{"formula": "LuPtAs", "sg": "P63/mmc, hexagonal", "xc": "DFT-r2SCAN", "mean Bader atomic volume of lutetium [Å^3]": 14.1, "mean Bader atomic volume of platinum [Å^3]": 23.2, "mean Bader atomic volume of arsenic [Å^3]": 20.5}
{"formula": "Au6Zn6Ga", "sg": "P6/mmm, hexagonal", "xc": "DFT-r2SCAN", "mean Bader atomic volume of gold [Å^3]": 21.0, "mean Bader atomic volume of zinc [Å^3]": 11.7, "mean Bader atomic volume of gallium [Å^3]": 16.6}
{"formula": "Na2La2PaSe6", "sg": "C2/m, monoclinic", "xc": "r2SCAN+rVV10", "mean Bader atomic volume of sodium [Å^3]": 9.8, "mean Bader atomic volume of lanthanum [Å^3]": 22.1, "mean Bader atomic volume of protactinium [Å^3]": 21.5, "mean Bader atomic volume of selenium [Å^3]": 40.0}
{"formula": "Na3Co(AsO4)(CO3)", "sg": "P21, monoclinic", "xc": "r2SCAN+U", "mean Bader atomic volume of sodium [Å^3]": 8.5, "mean Bader atomic volume of cobalt [Å^3]": 9.9, "mean Bader atomic volume of carbon [Å^3]": 3.5, "mean Bader atomic volume of arsenic [Å^3]": 7.7, "mean Bader atomic volume of oxygen [Å^3]": 15.8}
{"formula": "AgSCN", "sg": "C2/c, monoclinic", "xc": "DFT-r2SCAN", "mean Bader atomic volume of silver [Å^3]": 20.5, "mean Bader atomic volume of carbon [Å^3]": 10.1, "mean Bader atomic volume of nitrogen [Å^3]": 17.9, "mean Bader atomic volume of sulfur [Å^3]": 22.9}
{"formula": "Cu5Au2Ga", "sg": "I4/mmm, tetragonal", "xc": "DFT-r2SCAN", "mean Bader atomic volume of copper [Å^3]": 11.5, "mean Bader atomic volume of gold [Å^3]": 18.3, "mean Bader atomic volume of gallium [Å^3]": 12.8}
{"formula": "ScSbO3", "sg": "C2/c, monoclinic", "xc": "DFT-r2SCAN", "mean Bader atomic volume of scandium [Å^3]": 8.7, "mean Bader atomic volume of antimony [Å^3]": 19.0, "mean Bader atomic volume of oxygen [Å^3]": 14.0}
{"formula": "Ca2MgAg3Sn4", "sg": "P-4m2, tetragonal", "xc": "DFT-r2SCAN", "mean Bader atomic volume of calcium [Å^3]": 16.0, "mean Bader atomic volume of magnesium [Å^3]": 7.1, "mean Bader atomic volume of silver [Å^3]": 26.1, "mean Bader atomic volume of tin [Å^3]": 32.1}
{"formula": "Fr4Pb3Cl10", "sg": "I4/mmm, tetragonal", "xc": "r2SCAN+rVV10", "mean Bader atomic volume of francium [Å^3]": 46.2, "mean Bader atomic volume of lead [Å^3]": 22.7, "mean Bader atomic volume of chlorine [Å^3]": 35.8}
{"formula": "La6Sb2AsTe3", "sg": "C2/m", "xc": "r2SCAN+rVV10", "mean Bader atomic volume of lanthanum [Å^3]": 24.4, "mean Bader atomic volume of antimony [Å^3]": 43.3, "mean Bader atomic volume of arsenic [Å^3]": 37.1, "mean Bader atomic volume of tellurium [Å^3]": 43.6}
{"formula": "Sr8Pd2Au", "sg": "C2/m, monoclinic", "xc": "DFT-r2SCAN", "mean Bader atomic volume of strontium [Å^3]": 34.5, "mean Bader atomic volume of palladium [Å^3]": 59.5, "mean Bader atomic volume of gold [Å^3]": 64.2}
{"formula": "KGdTe2", "sg": "R-3m", "xc": "r2SCAN+rVV10", "mean Bader atomic volume of potassium [Å^3]": 22.2, "mean Bader atomic volume of gadolinium [Å^3]": 19.0, "mean Bader atomic volume of tellurium [Å^3]": 50.4}
{"formula": "Cs3Sb2I6Br3", "sg": "P-3m1, trigonal", "xc": "r2SCAN+rVV10", "mean Bader atomic volume of cesium [Å^3]": 41.8, "mean Bader atomic volume of antimony [Å^3]": 21.9, "mean Bader atomic volume of iodine [Å^3]": 49.8, "mean Bader atomic volume of bromine [Å^3]": 40.4}
{"formula": "CaVO(AsO4)", "sg": "P21, monoclinic", "xc": "DFT-r2SCAN", "mean Bader atomic volume of calcium [Å^3]": 12.3, "mean Bader atomic volume of vanadium [Å^3]": 8.0, "mean Bader atomic volume of arsenic [Å^3]": 7.5, "mean Bader atomic volume of oxygen [Å^3]": 14.1}
{"formula": "PdAuAl", "sg": "P-62m, hexagonal", "xc": "DFT-r2SCAN", "mean Bader atomic volume of palladium [Å^3]": 18.6, "mean Bader atomic volume of gold [Å^3]": 21.4, "mean Bader atomic volume of aluminum [Å^3]": 6.2}
{"formula": "Y3Fe2Si3", "sg": "Cmcm, orthorhombic", "xc": "DFT-r2SCAN", "mean Bader atomic volume of yttrium [Å^3]": 16.0, "mean Bader atomic volume of iron [Å^3]": 16.5, "mean Bader atomic volume of silicon [Å^3]": 23.4}
{"formula": "CsAlP2Se3S4", "sg": "C2, monoclinic", "xc": "r2SCAN+rVV10", "mean Bader atomic volume of cesium [Å^3]": 38.1, "mean Bader atomic volume of aluminum [Å^3]": 5.0, "mean Bader atomic volume of phosphorus [Å^3]": 12.4, "mean Bader atomic volume of selenium [Å^3]": 33.5, "mean Bader atomic volume of sulfur [Å^3]": 31.5}
{"formula": "Fe2NbTe3", "sg": "P21/m, monoclinic", "xc": "r2SCAN+rVV10", "mean Bader atomic volume of iron [Å^3]": 13.1, "mean Bader atomic volume of niobium [Å^3]": 15.2, "mean Bader atomic volume of tellurium [Å^3]": 34.4}
{"formula": "Ca3Ni7Sn2", "sg": "R-3m", "xc": "DFT-r2SCAN", "mean Bader atomic volume of calcium [Å^3]": 13.4, "mean Bader atomic volume of nickel [Å^3]": 17.0, "mean Bader atomic volume of tin [Å^3]": 19.5}
{"formula": "Tl2ScPaTe4", "sg": "P2/m, monoclinic", "xc": "r2SCAN+rVV10", "mean Bader atomic volume of thallium [Å^3]": 31.5, "mean Bader atomic volume of scandium [Å^3]": 12.6, "mean Bader atomic volume of protactinium [Å^3]": 24.1, "mean Bader atomic volume of tellurium [Å^3]": 40.7}
{"formula": "PrYbSe3", "sg": "Cmcm", "xc": "r2SCAN+rVV10", "mean Bader atomic volume of praseodymium [Å^3]": 20.4, "mean Bader atomic volume of ytterbium [Å^3]": 15.1, "mean Bader atomic volume of selenium [Å^3]": 32.2}
{"formula": "La2ZrPt4Ga3", "sg": "P-4m2, tetragonal", "xc": "DFT-r2SCAN", "mean Bader atomic volume of lanthanum [Å^3]": 21.5, "mean Bader atomic volume of zirconium [Å^3]": 15.0, "mean Bader atomic volume of platinum [Å^3]": 25.0, "mean Bader atomic volume of gallium [Å^3]": 14.9}
{"formula": "Ba2YCoO5", "sg": "P21/c, monoclinic", "xc": "r2SCAN+U", "mean Bader atomic volume of barium [Å^3]": 24.5, "mean Bader atomic volume of yttrium [Å^3]": 12.2, "mean Bader atomic volume of cobalt [Å^3]": 10.5, "mean Bader atomic volume of oxygen [Å^3]": 15.5}
{"formula": "La3TiAl8", "sg": "R3m, rhombohedral", "xc": "DFT-r2SCAN", "mean Bader atomic volume of lanthanum [Å^3]": 23.0, "mean Bader atomic volume of titanium [Å^3]": 16.4, "mean Bader atomic volume of aluminum [Å^3]": 20.9}